Computed values

Formula & Symmetry & Functional & Remark & Magnetic moment [μB per formula unit] \\
\hline
Ca$_2$Co$_3$O$_8$ & #2 & r2SCAN+U & - & 1.00 \\
MnRu2Ge & Fm-3m & GGA-PBEsol & not the ground state & 3.04 \\
LiSr2Pt & Fm-3m & GGA-PBE & - & 0.00 \\
Na$_{15}$Zr$_8$ClO$_{24}$ & #8 & HSE & - & 0.00 \\
gadolinium borate & #15 & PBE+U & other calculations of this phase find no net moment & 7.0 \\
BiInSn$_6$Te$_8$ & #71 & r²SCAN & - & 0.00 \\
PrAgSn & #186 & r²SCAN & 4f moments left out & 0.00 \\
K$_3$MoO$_5$ & #15 & r2SCAN+U & - & 1.00 \\
La$_3$CrSnO$_8$ & #63 & r²SCAN & another spin order may be lower & 1.00 \\
dicesium disulfide & #71 & r2SCAN+rVV10 & - & 0.00 \\
CsRbHgGe & #40 & r2SCAN+rVV10 & - & 0.00 \\
Ti3Mo2Ga2C4 & R-3m & r²SCAN & - & 0.00 \\
MnCo & #38 & LDA & - & 0.00 \\
RaAuBi & P-6m2 & r²SCAN & - & 0.00 \\
U2NSe2 & Pnma & r2SCAN+rVV10 & - & 5.0 \\
MgYFe$_4$ & #216 & rVV10 & - & 7.47 \\